DFT results

Q: What does r2SCAN+U give for Cs3Na2Mn2F9 (I4/mmm)?
A: The cell volume V is 533.8 Å³, the number of atoms in the cell is 32 and the volume per atom is 16.68 Å³.

Q: What does r2SCAN give for FeSi2 (P42/mnm)?
A: The unit-cell volume is 87.04 Å³, the number of atoms in the cell is 6 and the volume per atom is 14.51 Å³.

Q: What does rev-vdW-DF2 give for orthorhombic Ge$_5$Si (Imm2)?
A: The unit cell volume is 281.4 Å³, the number of formula units Z is 2 and the volume per atom is 23.45 Å³.

Q: What does r2SCAN+rVV10 give for CaGeTe2 (Fd-3m)?
A: The conventional cell volume (Z = 16) is 1886 Å³.

Q: What does PBE+D3(BJ) give for ordered Bi₂S₀.₅Se₀.₅Te₂ (#12)?
A: The unit-cell volume (20 atoms) is 623.9 Å³.

Q: What does r2SCAN+rVV10 give for monoclinic AsHf$_2$RbS$_3$ (Cm)?
A: The unit-cell volume is 377.4 Å³ and the number of atoms in the cell is 14.

Task: estimate the r2SCAN result for tetragonal AgBa$_2$ (I4/mcm).
Answer: cell volume V (12 atoms) 526.5 Å³

Q: What does r2SCAN+U give for triclinic Fe$_5$O$_{24}$P$_6$Sb (P1)?
A: The volume of the conventional unit cell is 442.4 Å³ and the number of atoms in the cell is 36.

Q: What does SevenNet-l3i5 (machine-learned potential) give for La2Er2In2O (I4/mmm)?
A: The cell volume is 377.5 Å³ and the number of atoms in the cell is 14.

Task: estimate the r2SCAN+rVV10 result for SrPdNiAl5 (Imm2).
Answer: cell volume (16 atoms) 288.0 Å³

Task: estimate the HSE06 result for tetragonal La$_2$PbS$_4$ (I$\bar{4}$2d).
Answer: unit cell volume 676.5 Å³ and number of atoms in the cell 28

Task: estimate the r2SCAN result for rhombohedral LiLuO$_2$ (R$\bar{3}$m).
Answer: conventional cell volume (hexagonal axes) 138.0 Å³ and number of formula units Z 3

Q: What does r2SCAN give for RbMgPO4 (Pnma)?
A: The conventional cell volume is 461.2 Å³ and the number of atoms in the cell is 28.

Task: estimate the PBEsol result for Li3Sb (Fm-3m).
Answer: cell volume 273.2 Å³ and number of formula units Z 4

Task: estimate the SCAN result for SbSiTe3 (R-3).
Answer: cell volume (hexagonal axes, 30 atoms) 1003 Å³

Task: estimate the rigid-ion Morse (force field) result for rhombohedral O$_3$Sc$_2$ (R3m).
Answer: cell volume (hexagonal axes, Z = 3) 189.8 Å³